We ran PBEsol+DMFT on Ni5Cu in #123 (using the Ni5Ag cell parameters) and found that its electronic heat capacity coefficient is 157.08 mJ/(mol K²). When NiAg2CuIn2 in #156 (-3% biaxial strain parallel to (0001)) is calculated with PBEsol+DMFT, the electronic heat capacity coefficient is 4.782 mJ/(mol K²). Measurements on V8Ga41 (R-3) find a density of 6.49 g/cm³ (single crystal). We ran r2SCAN on V8Ga41 in #148 and found that its energy above hull (E_hull) is 1 meV per atom, its energy of cohesion is 3.31 eV per atom, its electronic DOS g(EF) is 0.26 per eV per atom, its bare Sommerfeld coefficient is 30.4 mJ/(mol K²) and its density ρ is 6.64 g/cc. When CrFe7 in I4/mmm is calculated with r2SCAN, the energy above hull (E_hull) is 31 meV per atom, the energy of cohesion is 4.49 eV per atom, the electronic DOS g(EF) is 0.50 per eV per atom, the bare Sommerfeld coefficient is 9.44 mJ/(mol K²) and the density ρ is 7.82 g/cc.